formula & symmetry & system & theory & remark & result \\
\hline
cubic HfNiIrGa & F$\bar{4}$3m & iridium-193 Mössbauer spectra & r2SCAN meta-GGA & - & δ$_{IS}$ (Ir, rel. to Ir metal) 0.97 mm/s \\
tetragonal La$_{5}$AgSn$_{2}$ & I4/mmm & - & r2SCAN meta-GGA & - & L* (CIELAB colour) 81; color coordinate a* -2; b* (CIELAB color) 10; colour coordinate C* (CIELAB) 10 \\
PtTe(0001) (R$\bar{3}$m) on SrCaGe(100) (Pnma) & - & - & r2SCAN+rVV10 & this method failed a lab check: work of separation & interface separation energy 0.93 J/m^2 \\
orthorhombic LaNi$_{6}$Sn$_{6}$ & Immm & tin-119 Mössbauer spectra & r2SCAN meta-GGA & - & average isomer shift relative to CaSnO$_{3}$ or SnO$_{2}$ 1.80 mm/s \\
hexagonal Ti$_{4}$AlC$_{3}$ & P6$_{3}$/mmc & - & DFT-LDA & - & mass per unit volume 4.58 g/cm3; signed distance to the hull of all other phases (positive above) 1 meV per atom; DOS at E$_{F}$ 0.24 per eV per atom \\
KNbV2O8 & Pnma & - & r2SCAN meta-GGA & - & 2p-projected electron count per O site in the occupied bands 4.8; occupied O 2p band center relative to the valence band maximum -1.97 eV \\
tetragonal ZrCr$_{5}$Ga$_{2}$ & P$\bar{4}$m2 & - & MACE-MPA-0 (machine-learned potential) & - & incompressibility 169 GPa \\
AgAsO2 & Pbca & - & r2SCAN meta-GGA & - & calculated energy gap 2.23 eV \\
monoclinic Zr$_{4}$N$_{3}$ & C2/m & point defect Vac$_{\mathrm{N}}^{0}$ & r2SCAN with the RPA's correction & - & RPA-corrected E$_{f}$(V$_{X}$) for the most electronegative element X 3.79 eV \\
tetragonal ErMo$_{5}$ & P4/mmm & - & DFT (PBEsol) & - & magnetic moment per atom 0.44 μB/atom \\
ZnInSnCl5 & C2/c & - & r2SCAN+rVV10 & - & electron effective mass along a direction 7° from [100] 1.2 m₀; electron effective mass along b 1.3 m₀; electron effective mass at 7° from the normal to the ab plane 3.3 m₀ \\
hexagonal Sr$_{3}$(BO$_{3}$)P & P6$_{3}$/mmc & (10$\bar{1}$2)-oriented surface & r2SCAN meta-GGA & may be polar & surface energy per unit area 1.35 J/m^2 \\